Compound & Symmetry & Method & Remark & Result \\
\hline
Pt2GeSi & Pmn21 & PET-OMat-S (machine-learned potential) & - & cell volume V 128.5 Å³; number of formula units Z 2 \\
Br5 Cl1 V2 & P1 & r²SCAN+U+rVV10 & - & volume of the unit cell 222.2 Å³; number of formula units Z 1; volume per atom 27.78 Å³ \\
corundum-type titanium(III) oxide & R-3c & GGA-PBEsol & - & cell volume (hexagonal axes, Z = 6) 305.5 Å³ \\
Cd2 Te3 Zn1 & Cc & r²SCAN+rVV10 & - & unit cell volume (24 atoms) 774.7 Å³; volume per atom 32.28 Å³ \\
Hf3 S2 Se1 & Cmcm & HSE06 & - & cell volume V 422.3 Å³; number of formula units Z 4 \\
B3 Ba4 Li1 N6 & Im-3m & GGA-PBEsol & - & volume of the unit cell (Z = 2) 469.3 Å³ \\
rock-salt CdS & Fm-3m & r²SCAN & - & unit cell volume 162.7 Å³; number of formula units Z 4 \\
Pt3 Ru1 & Pmmm & r²SCAN+rVV10 & - & unit-cell volume 58.64 Å³; number of formula units Z 1 \\
Br2 Sc1 & P-3m1 & r²SCAN+D4 & - & conventional cell volume 79.77 Å³; number of atoms in the cell 3 \\
H4 Li2 Pd1 & I4/mmm & GGA-PBE & - & conventional cell volume (14 atoms) 133.3 Å³ \\
Au1 Co4 Cu5 Hf6 & Amm2 & HSE06 & - & conventional cell volume 503.7 Å³; number of formula units Z 2 \\
Mg1 Pb1 Se2 & P-6m2 & LDA & - & volume of the unit cell (Z = 2) 254.9 Å³ \\
Mn1 Na2 O2 & Immm & r²SCAN & - & unit cell volume (10 atoms) 129.0 Å³; volume per atom 12.90 Å³ \\
Mn1 Pt2 Ta1 & Pmmm & r²SCAN & - & unit-cell volume 61.72 Å³; number of formula units Z 1; volume per atom 15.43 Å³ \\
zirconium disilicide & Cmcm & GGA-PBE & - & volume of the unit cell (Z = 4) 201.6 Å³; volume per atom 16.80 Å³ \\
B20 NiSi & P213 & HSE06 & - & unit-cell volume (Z = 4) 88.91 Å³ \\
Bi2 Gd1 La1 Pt2 & P-4m2 & SevenNet-0+D3(BJ) (machine-learned potential) & - & cell volume V (6 atoms) 156.5 Å³ \\
Al6 N5 P1 & R3 & HSE06 & - & unit-cell volume (hexagonal axes) 421.0 Å³; number of formula units Z 3 \\
gamma-MnO2 & C2/m & MACE-MPA-0 (machine-learned potential) & not the ground state & unit-cell volume (18 atoms) 187.5 Å³ \\
germanium & P4$_3$2$_1$2 & GFN1-xTB (tight binding) & - & cell volume V (12 atoms) 268.6 Å³ \\
Cu2 S2 Se1 Sn1 & Cmc2$_1$ & PET-OMat-S (machine-learned potential) & - & unit cell volume 517.4 Å³; number of formula units Z 4; volume per atom 21.56 Å³ \\
titanium dioxide (anatase) & - & GGA-PBE & - & unit-cell volume (12 atoms) 140.6 Å³ \\
Al1 Cu1 Ga1 Pt1 & F-43m & HSE06 & - & unit cell volume 223.6 Å³; number of formula units Z 4; volume per atom 13.98 Å³ \\
Ag2 Mn1 Se4 Sn1 & I-4 & r²SCAN & - & cell volume V 433.3 Å³; number of atoms in the cell 16 \\